First-principles data

formula; symmetry; system; functional; remark; result
arsenic(III) oxide; P21, #4; -; r2SCAN+rVV10; -; mean electron effective mass 1.50 m_e
SrAgxCu1−xAs (x = 0.25); P63/mmc, #194; configurationally random alloy; r2SCAN; -; "mixing energy 5.1 meV/atom; interaction parameter 0.081 eV per shared site; density 5.71 g/cm³; volume above Vegard's law 0.2 %"
K3ErSc2Te6; C2/m, #12; -; r2SCAN+rVV10; -; "hole mass (along a) 0.33 m_e; hole mass (along b) 0.33 m_e; hole mass (normal to the ab plane) 2.5 m_e"
K2Na2MgZn3P4; Fmm2; -; HSE06; -; volume 21.9 Å³/atom
Bi3Se4Br; C2/m, #12; at 600 K; r2SCAN+rVV10; -; "median speed (heat carriers along the worst direction) 1.0 km/s; median lifetime (heat carriers along the worst direction) 11 ps"
ordered Ga0.875Al0.125S; P3m1, #156; +1% biaxial strain in the (0001) plane; r2SCAN0; -; calculated band gap 3.07 eV
Mn2TaO5; Cmcm, #63; -; r2SCAN+U; -; "quadrupole coupling size (Ta) 645 MHz; highest NQR line (Ta) 131 MHz"
Hf2Sn; I4/mmm; -; r2SCAN; -; volume 21.6 Å³/atom
Gd3IO8; Cmcm, #63; -; r2SCAN; -; "electron density of states mass 0.89 m_e; effective density of conduction states at 300 K 2.1e+19 per cm³; distance to the next conduction band of its spin 0.62 eV; hole mass 3.0 m_e; hole density of states mass 4.2 m_e; effective density of valence states at 300 K 2.2e+20 per cm³"
BaLa2NiO5; Immm, #71; -; r2SCAN+U; -; "electrons per atom (filled shells, Ni 3d) 8.2; band centre from the valence band top (filled shells, Ni 3d) -2.79 eV; electrons per atom (filled shells, O 2p) 5.0; band centre from the valence band top (filled shells, O 2p) -1.94 eV"
Rb2PuO2Cl4; C2/m; (001) surface, ending in Rb over O; r2SCAN+rVV10; -; calculated gap at face 1.28 eV
CdZnO2; Cmc21; (010) surface, 12.6 Å film; HSEsol; doubtful: this k-mesh is coarse for a metal; surface electron affinity 4.91 eV